Calculated properties

Compound, Space group, Case, experiment, Theory, Remark, Result
Sn3Ti2C5, R3m, -, -, PET-OMAD-S (machine-learned potential), -, formation energy per atom 0.40 eV/atom
Ni2FeSnO6, R3, -, -, r2SCAN+U, "metallic, and in good metals electrons carry most of the heat", "bulk/shear modulus ratio 2.66; longitudinal sound velocity 6.85 km s⁻¹; transverse sound velocity 3.43 km s⁻¹; mean acoustic wave velocity 3.85 km s⁻¹; T_Debye 526 K; κ_ph,min 1.6 W/mK"
melt-quenched amorphous Pb0.45Nb0.27Zr0.2Bi0.08Ox, -, -, -, r2SCAN+rVV10, a learned potential made the glass; the cells have voids, Cahill minimum lattice thermal conductivity at 300 K 0.54 W/mK; Cahill minimum lattice thermal conductivity κ_min at high temperature 0.56 W/mK; longitudinal sound velocity 3.15 km s⁻¹; shear sound velocity 1.69 km s⁻¹
C12H10MgO5S, C2/c, "H-site vacancy (VH), 8f site at (0.19, 0.31, 0.2), in equilibrium with the host's decomposition products", -, r2SCAN+rVV10 with HSE06 band edges, -, formation energy for E_F in the middle of the band gap 2.32 eV
ordered Sc4As0.5P0.5Bi3, Immm, -, -, PET-MAD-S 1.6 (machine-learned potential), -, V/N 25.2 A^3/atom
H3PO3, Pna21, -, -, r2SCAN with spin–orbit coupling, -, VB spin splitting 3 meV; CB spin splitting 0.00 meV
MgCo2P2O8, P21/c, -, -, r2SCAN+U and HSE06, -, highest polar longitudinal optical phonon frequency 1179 cm-1
TaAuRb2S4, Fddd, -, -, HSE, -, computed band gap 2.73 eV
Sn2CaO5, P-1, -, -, r²SCAN, -, highest polar longitudinal optical phonon frequency 743 cm-1
full-Heusler MnCo2Si, -, -, "ordered moment = 0.75 μB (Heusler, for Co), ordered moment = 3.57 μB (Heusler, for Mn)", rVV10, -, spin contribution to the Co magnetic moment 1.10 μ_B; spin contribution to the Mn magnetic moment 2.85 μ_B
AlPtTi, P63/mmc, -, -, r²SCAN, -, formation energy per atom -0.99 eV/atom
iridium diselenide (IrSe2), C2/m, -, -, r²SCAN, -, intraband plasma frequency 1.98 eV; Fermi-surface rms average of v_F 3.55 ×10⁵ m/s; product of resistivity and mean free path 47.6 ×10⁻¹⁶ Ω m²; minimum plasma frequency 1.29 eV; largest principal value of ω_p 2.30 eV; ρ_0λ along the best axis 35.4 ×10⁻¹⁶ Ω m²